[r2SCAN] Pu2C3-type lanthanum sesquicarbide (La2C3): energy above hull (E_hull) = 14 meV per atom, E_coh = 6.44 eV/atom, Fermi-level density of states = 0.46 per eV per atom, band value of the electronic specific heat coefficient = 5.35 mJ/(mol K²), density ρ = 6.04 g/cm3 [measured: Sommerfeld coefficient = 10.6 mJ/(mol K²) (Pu2C3 type), density = 6.08 g/cm³]
[r2SCAN] Rh2Mg2Ge (P4/mbm, no. 127): energy above hull (E_hull) = 24 meV per atom, E_coh = 4.21 eV/atom, Fermi-level density of states = 0.48 per eV per atom, band value of the electronic specific heat coefficient = 5.70 mJ/(mol K²), density ρ = 6.58 g/cm3
[r2SCAN] Ga4ZnPt2 (R-3m, no. 166): energy above hull (E_hull) = 62 meV per atom, E_coh = 3.94 eV/atom, Fermi-level density of states = 0.42 per eV per atom, band value of the electronic specific heat coefficient = 7.00 mJ/(mol K²), density ρ = 9.81 g/cm3, formation energy E_f calculated with spin–orbit coupling (SOC) = -0.470 eV/atom
[r2SCAN+U+rVV10] Mn3Ag5Cl16 (Cm, no. 8): energy above hull (E_hull) = 25 meV per atom, Fermi-level density of states = 0.34 per eV per atom, band value of the electronic specific heat coefficient = 19.4 mJ/(mol K²), density ρ = 3.79 g/cm3
[r2SCAN] HfNiPd (Amm2): energy above hull (E_hull) = 96 meV per atom, E_coh = 5.61 eV/atom, Fermi-level density of states = 0.43 per eV per atom, band value of the electronic specific heat coefficient = 3.06 mJ/(mol K²), density ρ = 12.42 g/cm3, formation energy E_f calculated with spin–orbit coupling (SOC) = -0.578 eV/atom
[r2SCAN] GaMg6Si2 (Immm, no. 71): energy above hull (E_hull) = 133 meV per atom, E_coh = 2.55 eV/atom, Fermi-level density of states = 0.33 per eV per atom, band value of the electronic specific heat coefficient = 6.93 mJ/(mol K²), density ρ = 2.53 g/cm3
[r2SCAN] Ba8Mn3N8 (C2/m): energy above hull (E_hull) = 49 meV per atom, E_coh = 4.14 eV/atom, Fermi-level density of states = 0.40 per eV per atom, band value of the electronic specific heat coefficient = 17.9 mJ/(mol K²), density ρ = 5.33 g/cm3
[r2SCAN] Ti4SiN2S (P-6m2, no. 187): energy above hull (E_hull) = 78 meV per atom, E_coh = 6.00 eV/atom, Fermi-level density of states = 0.56 per eV per atom, band value of the electronic specific heat coefficient = 10.48 mJ/(mol K²), density ρ = 4.73 g/cm3
[r2SCAN] Sn2Ga2In3 (C2/m, no. 12): energy above hull (E_hull) = 85 meV per atom, E_coh = 2.69 eV/atom, Fermi-level density of states = 0.40 per eV per atom, band value of the electronic specific heat coefficient = 6.51 mJ/(mol K²), density ρ = 6.86 g/cm3, formation energy E_f calculated with spin–orbit coupling (SOC) = 0.086 eV/atom
[r2SCAN] Ga3LaGe (Cmcm, no. 63): energy above hull (E_hull) = 84 meV per atom, E_coh = 3.73 eV/atom, Fermi-level density of states = 0.36 per eV per atom, band value of the electronic specific heat coefficient = 4.20 mJ/(mol K²), density ρ = 6.67 g/cm3
[r2SCAN] Bi2FeHf3Sc3 (P-62m, no. 189): energy above hull (E_hull) = 66 meV per atom, E_coh = 4.88 eV/atom, Fermi-level density of states = 0.37 per eV per atom, band value of the electronic specific heat coefficient = 7.92 mJ/(mol K²), density ρ = 9.29 g/cm3, formation energy E_f calculated with spin–orbit coupling (SOC) = -0.370 eV/atom
[r2SCAN+U] Ba2NiOsO6 (Fm-3m): energy above hull (E_hull) = 0.0 meV per atom, Fermi-level density of states = 0.60 per eV per atom, band value of the electronic specific heat coefficient = 14.1 mJ/(mol K²), density ρ = 7.88 g/cm3, formation energy E_f calculated with spin–orbit coupling (SOC) = -2.156 eV/atom
[r2SCAN] Al4AgCa2Si3 (P-4m2, no. 115): energy above hull (E_hull) = 125 meV per atom, E_coh = 3.77 eV/atom, Fermi-level density of states = 0.42 per eV per atom, band value of the electronic specific heat coefficient = 10.0 mJ/(mol K²), density ρ = 3.21 g/cm3
[r2SCAN] RbCoNbS3 (P21/m): energy above hull (E_hull) = 30 meV per atom, E_coh = 4.60 eV/atom, Fermi-level density of states = 0.08 per eV per atom, band value of the electronic specific heat coefficient = 1.14 mJ/(mol K²), density ρ = 4.25 g/cm3
[r2SCAN] AlAg5 (C2/m, no. 12): energy above hull (E_hull) = 27 meV per atom, E_coh = 3.02 eV/atom, Fermi-level density of states = 0.28 per eV per atom, band value of the electronic specific heat coefficient = 3.90 mJ/(mol K²), density ρ = 9.28 g/cm3
[r2SCAN] MgSr6Ba2 (P-6m2, no. 187): energy above hull (E_hull) = 72 meV per atom, E_coh = 1.79 eV/atom, Fermi-level density of states = 0.60 per eV per atom, band value of the electronic specific heat coefficient = 12.78 mJ/(mol K²), density ρ = 2.74 g/cm3
[r2SCAN] Al4Mn2Sc5 (Pbam, no. 55): energy above hull (E_hull) = 80 meV per atom, E_coh = 4.06 eV/atom, Fermi-level density of states = 0.64 per eV per atom, band value of the electronic specific heat coefficient = 16.7 mJ/(mol K²), density ρ = 3.53 g/cm3
[r2SCAN] Y7Pt2S2 (Imm2): energy above hull (E_hull) = 70 meV per atom, E_coh = 5.50 eV/atom, Fermi-level density of states = 0.71 per eV per atom, band value of the electronic specific heat coefficient = 18.5 mJ/(mol K²), density ρ = 6.60 g/cm3, formation energy E_f calculated with spin–orbit coupling (SOC) = -1.306 eV/atom
[r2SCAN] Ga12CoSc4 (Im-3m, no. 229): energy above hull (E_hull) = 15 meV per atom, E_coh = 3.74 eV/atom, Fermi-level density of states = 0.25 per eV per atom, band value of the electronic specific heat coefficient = 10.0 mJ/(mol K²), density ρ = 6.39 g/cm3
[r2SCAN] Zn3AuBa3 (C2/m, no. 12): energy above hull (E_hull) = 50 meV per atom, E_coh = 2.32 eV/atom, Fermi-level density of states = 0.77 per eV per atom, band value of the electronic specific heat coefficient = 12.67 mJ/(mol K²), density ρ = 6.07 g/cm3, formation energy E_f calculated with spin–orbit coupling (SOC) = -0.337 eV/atom
[r2SCAN] W3Ti2Si4 (P21/c, no. 14): energy above hull (E_hull) = 75 meV per atom, E_coh = 6.19 eV/atom, Fermi-level density of states = 0.58 per eV per atom, band value of the electronic specific heat coefficient = 12.24 mJ/(mol K²), density ρ = 9.55 g/cm3, formation energy E_f calculated with spin–orbit coupling (SOC) = -0.404 eV/atom
[r2SCAN] Co3Y7 (P21, no. 4): energy above hull (E_hull) = 72 meV per atom, E_coh = 4.30 eV/atom, Fermi-level density of states = 0.72 per eV per atom, band value of the electronic specific heat coefficient = 17.0 mJ/(mol K²), density ρ = 5.25 g/cm3
[r2SCAN] τ-boride Ni21Ta2B6: energy above hull (E_hull) = 0.0 meV per atom, E_coh = 5.52 eV/atom, Fermi-level density of states = 0.64 per eV per atom, band value of the electronic specific heat coefficient = 43.5 mJ/(mol K²), density ρ = 9.73 g/cm3, formation energy E_f calculated with spin–orbit coupling (SOC) = -0.325 eV/atom
[r2SCAN] YPTe (Pnma): energy above hull (E_hull) = 65 meV per atom, E_coh = 4.56 eV/atom, Fermi-level density of states = 0.03 per eV per atom, band value of the electronic specific heat coefficient = 0.18 mJ/(mol K²), density ρ = 5.65 g/cm3, formation energy E_f calculated with spin–orbit coupling (SOC) = -1.300 eV/atom
[r2SCAN] Ir2Mg11 (I-43m, no. 217): energy above hull (E_hull) = 5 meV per atom, E_coh = 2.79 eV/atom, Fermi-level density of states = 0.41 per eV per atom, band value of the electronic specific heat coefficient = 12.6 mJ/(mol K²), density ρ = 4.37 g/cm3, formation energy E_f calculated with spin–orbit coupling (SOC) = -0.234 eV/atom
[r2SCAN] V3BiAg2S6 (P-62m, no. 189): energy above hull (E_hull) = 72 meV per atom, E_coh = 4.11 eV/atom, Fermi-level density of states = 0.40 per eV per atom, band value of the electronic specific heat coefficient = 11.2 mJ/(mol K²), density ρ = 5.84 g/cm3, formation energy E_f calculated with spin–orbit coupling (SOC) = -0.793 eV/atom
[r2SCAN+rVV10] VCuSrTe3 (P21/m, no. 11): energy above hull (E_hull) = 69 meV per atom, E_coh = 3.97 eV/atom, Fermi-level density of states = 0.47 per eV per atom, band value of the electronic specific heat coefficient = 6.66 mJ/(mol K²), density ρ = 6.06 g/cm3, formation energy E_f calculated with spin–orbit coupling (SOC) = -0.879 eV/atom
[r2SCAN] Zr2CoPdCu (P21/m): energy above hull (E_hull) = 105 meV per atom, E_coh = 5.15 eV/atom, Fermi-level density of states = 0.71 per eV per atom, band value of the electronic specific heat coefficient = 8.35 mJ/(mol K²), density ρ = 8.23 g/cm3
[r2SCAN] Au2ScGdGe2 (P3m1, no. 156): energy above hull (E_hull) = 2 meV per atom, E_coh = 4.61 eV/atom, Fermi-level density of states = 0.15 per eV per atom, band value of the electronic specific heat coefficient = 2.10 mJ/(mol K²), density ρ = 10.27 g/cm3, formation energy E_f calculated with spin–orbit coupling (SOC) = -0.856 eV/atom
[r2SCAN] Zn4TiMg (Pmmm, no. 47): energy above hull (E_hull) = 50 meV per atom, E_coh = 2.23 eV/atom, Fermi-level density of states = 0.30 per eV per atom, band value of the electronic specific heat coefficient = 4.20 mJ/(mol K²), density ρ = 5.93 g/cm3
[r2SCAN] Ni15Co4Mo (P4/mmm, no. 123): energy above hull (E_hull) = 45 meV per atom, E_coh = 4.69 eV/atom, Fermi-level density of states = 1.13 per eV per atom, band value of the electronic specific heat coefficient = 53.2 mJ/(mol K²), density ρ = 9.27 g/cm3
[r2SCAN] Ir7Y3Si4 (C2/m, no. 12): energy above hull (E_hull) = 67 meV per atom, E_coh = 6.81 eV/atom, Fermi-level density of states = 0.33 per eV per atom, band value of the electronic specific heat coefficient = 11.1 mJ/(mol K²), density ρ = 12.61 g/cm3, formation energy E_f calculated with spin–orbit coupling (SOC) = -1.017 eV/atom